Computed values

crystal & space group & system & theory & remark & result \\
\hline
ErRh₃B & #221 & - & r2SCAN meta-GGA & - & unscreened Drude ħω_p 3.66 eV; lowest volume plasmon energy E$_p$ 13.66 eV; solar absorptance at zero transmittance 48 %; daylight transmittance of a 10 nm film 16 %; avg. Im ε$_{inter}$ for λ from 800 to 2500 nm 14 \\
Ca$_2$PdZn$_2$ & Immm, #71 & (101) facet, outermost layer a half layer of Zn, subsurface Ca & r2SCAN meta-GGA & - & shift of the outer Zn atoms toward the vacuum, relative to the slab midplane -0.26 Å \\
K$_2$SbO$_2$(PO$_4$) & Pnma, #62 & - & r2SCAN meta-GGA & - & electron effective mass m$_n$* (density of states) 0.76 m_e; effective density of states in the conduction band at 300 K 1.6e+19 cm^-3; ΔE to next CB 0.19 eV; density of states effective mass of holes 22 m_e; N$_v$ at 300 K 2.5e+21 cm^-3; VB1–VB2 splitting 0.00 eV \\
MgAl$_3$PTe$_4$ & P1, #1 & - & r2SCAN meta-GGA & - & theoretical minimum vertical gap between the valence and conduction bands 2.42 eV \\
BaZn2P2 & I4/mmm & holes & r2SCAN with spin–orbit coupling & The undoped crystal's own electrons and holes change the coefficient by 10 μV/K or more up to 10¹⁸ per cm³ at 300 K, up to 10¹⁹ at 600 K and up to 10²⁰ at 900 K, and the second set's often at heavier doping and lower temperature too. Those values, of which some even have their sign reversed, hang on the gap, and on giving electrons and holes the same relaxation time. r2SCAN usually makes a gap too narrow. HSE06 gives these bands a gap of 0.53 eV & peak relaxation-time-normalized power factor at 300 K 8.9 ×10¹⁰ W/(m K² s); peak relaxation-time-normalized power factor at 600 K 35 ×10¹⁰ W/(m K² s); peak relaxation-time-normalized power factor at 900 K 67 ×10¹⁰ W/(m K² s) \\
CaZnSi$_2$N$_4$ & I$\bar{4}$, #82 & - & r2SCAN meta-GGA & - & average on-site IFC (Ca) 184 N/m; average on-site IFC (Zn) 105 N/m; average on-site IFC (Si) 540 N/m; average on-site IFC (N) 345 N/m \\
amorphous Ta78Nb12Hf10 oxide & - & - & r2SCAN with HSE06's shift & a learned potential made the glass & theoretical optical gap E$_{opt}$ from Tauc extrapolation 4.611 eV; index of refraction (n) for 633 nm light 2.072 \\
NbW$_4$Si$_{10}$ & I4/mmm, #139 & - & r2SCAN meta-GGA & - & bulk elastic modulus 223 GPa \\
Y$_5$Cu$_2$Ga & I4/mcm, #140 & - & r2SCAN meta-GGA & - & number of interstitial electrons per formula unit 0.14 \\
CsTl$_2$Sc$_3$F$_{12}$ & R$\bar{3}$m, #166 & - & r2SCAN shifted to the HSE06 gap with spin–orbit coupling & - & n$_{⊥c}$ (λ = 589 nm) 1.57; refractive index along the c axis at 589 nm 1.61 \\
huntite-type GdAl$_3$(BO$_3$)$_4$ & - & - & r2SCAN meta-GGA & - & m$_h$* (ab plane) 19 m_e \\
LaRh$_5$SbP$_2$ & P4/mmm, #123 & - & r2SCAN meta-GGA & - & bulk elastic modulus 158 GPa \\
Ta$_2$Nb$_4$CN$_2$ & C2, #5 & - & DFT (PBEsol) & - & ΔE$_f$ -0.93 eV atom⁻¹ \\
RaSrCaFeS$_6$ & F$\bar{4}$3m, #216 & ↑↓↑↓ spin stacking of (111) planes & HSE06 hybrid DFT & - & theoretical energy gap 0.00 eV \\
YRh$_3$B$_2$ & P6/mmm, #191 & - & r2SCAN meta-GGA & - & plasma frequency ω$_p$ 4.75 eV; rms band velocity at the Fermi level 5.58 ×10⁵ m/s; bulk resistivity × electron mean free path 13.0 ×10⁻¹⁶ Ω m²; smallest intraband plasma frequency 2.92 eV; largest principal plasma frequency 7.11 eV; resistivity scaling figure of merit ρλ for the best axis 6.21 ×10⁻¹⁶ Ω m² \\
VZn$_2$Al & P4/mmm, #123 & - & r2SCAN meta-GGA & - & G 86.5 GPa; tensile modulus 203 GPa; negative ratio of transverse to axial strain 0.17; theoretical density 6.24 g/cm3; hydrostatic bulk modulus 104 GPa; universal anisotropy index A^U 0.19 \\
BaAgAuSiTe$_4$ & C2, #5 & - & r2SCAN+rVV10 & - & per-atom electron population of the occupied Ag(4d) states 9.9; occupied Ag 4d band center relative to the valence band maximum -4.46 eV; per-atom electron population of the occupied Ba(5p) states 6.0; occupied Ba 5p band center relative to the valence band maximum -14.20 eV; per-atom electron population of the occupied Au(5d) states 9.7; occupied Au 5d band center relative to the valence band maximum -4.17 eV \\
VFeCoBe & F$\bar{4}$3m, #216 & - & r2SCAN meta-GGA & - & electron effective mass m$_n$* (density of states) 7.2 m_e; effective density of states in the conduction band at 300 K 4.8e+20 cm^-3; ΔE to next CB 0.00 eV; effective mass of holes 0.45 m_e; density of states effective mass of holes 1.1 m_e; N$_v$ at 300 K 3e+19 cm^-3 \\
HfZr4C5 & I4/mmm & - & r2SCAN meta-GGA & - & theoretical energy gap including spin-orbit interaction 0.00 eV \\
In$_4$GeBi$_2$Te & I$\bar{4}$2m, #121 & - & r2SCAN meta-GGA & - & net spin moment 0.00 μ_B/atom \\
La$_5$Sb$_3$ & P6$_3$/mcm, #193 & - & SCAN & - & density of states N(E) averaged over approximately E$_F$ ± 0.4 eV 0.972 states/eV per atom \\
Tb(0001) [P6$_3$/mmc] on Ba$_3$Nb$_2$O$_8$(0001) [R$\bar{3}$m] & - & - & r2SCAN+rVV10 with HSE06 band edges & this method failed a lab check: a barrier's change between two metals on one substrate; 4f levels left out & Schottky barrier Φ$_n$ 1.60 eV; Schottky barrier Φ$_p$ 4.59 eV \\
YbMnGe & Pnma, #62 & - & r2SCAN meta-GGA & - & volume dependence of the magnetic moment, ∂ln m/∂ln V 0.37; hydrostatic bulk modulus 65.8 GPa \\
Ti$_2$VMoS$_8$ & Pmm2, #25 & - & rev-vdW-DF2 & - & density of states N(E) averaged over approximately E$_F$ ± 0.4 eV 0.493 states/eV per atom \\
Mg$_2$AuZn & P2$_1$/m, #11 & - & r2SCAN meta-GGA & - & bulk elastic modulus 65 GPa \\
PuRh$_2$Si$_2$ & I4/mmm, #139 & - & r2SCAN meta-GGA & - & theoretical density 10.1 g/cm3 \\
V3MoGa2C2 & P3m1 & - & r2SCAN meta-GGA & - & hydrostatic bulk modulus 190 GPa \\
TiPt$_2$S$_2$Se$_4$ & P3m1, #156 & - & vdW-DF-cx & - & density of states N(E) averaged over approximately E$_F$ ± 0.2 eV 0.244 states/eV per atom \\
Ag$_2$CdSiSe$_2$S$_2$ & C2, #5 & - & r2SCAN meta-GGA & - & electric field gradient V$_{zz}$ at Se 23.7 ×10²¹ V/m²; EFG asymmetry (Se) 0.52; electric field gradient V$_{zz}$ at S 10.3 ×10²¹ V/m²; EFG asymmetry (S) 0.57; magnitude of C$_Q$(S) 17.2 MHz; highest ν$_{NQR}$(S) 9.08 MHz \\
ZnTeO$_4$ & P2/c, #13 & T/K = 600 & r2SCAN meta-GGA & - & frequency at 50% cumulative lattice thermal conductivity 73 1/cm; frequency at 90% cumulative lattice thermal conductivity 382 1/cm \\
Ca$_2$PdAs$_2$ & C2/m, #12 & - & r2SCAN meta-GGA & - & real part of the dielectric constant at a wavelength of 633 nm 11; dielectric loss factor ε″ at 633 nm wavelength 12 \\
Ba$_3$TiO$_5$ & P4/ncc, #130 & - & r2SCAN meta-GGA & - & ΔE$_f$ -3.19 eV atom⁻¹ \\